DFT results

| Compound | Space group | Theory | Result |
|---|---|---|---|
| HfTiNi₈ | No. 83 | vdW-DF3-opt2 | unit-cell volume 118.1 Å³; number of formula units Z 1; volume per atom 11.81 Å³ |
| Bi₄Te₅ | No. 123 | r2SCAN+rVV10 | unit-cell volume (Z = 1) 317.1 Å³; volume per atom 35.23 Å³ |
| 3C-SiC | No. 216 | optB86b-vdW | cell volume (Z = 4) 83.67 Å³ |
| KNa | No. 221 | r2SCAN meta-GGA | volume of the unit cell 109.7 Å³; number of formula units Z 1; volume per atom 54.87 Å³ |
| TaTiW4 | C2/m | PET-MAD-S 1.6 (machine-learned potential) | cell volume V 195.8 Å³; number of formula units Z 2 |
| ZnTiO₃ | No. 36 | DFT (PBEsol) | unit cell volume 209.4 Å³; number of atoms in the cell 20; volume per atom 10.47 Å³ |
| HfSi | No. 194 | DFT (PBEsol) | volume of the unit cell (4 atoms) 93.06 Å³ |
| Lu2CS | R-3m | HSE06 hybrid DFT | volume of the conventional unit cell (hexagonal axes) 211.0 Å³; number of atoms in the cell 12; volume per atom 17.58 Å³ |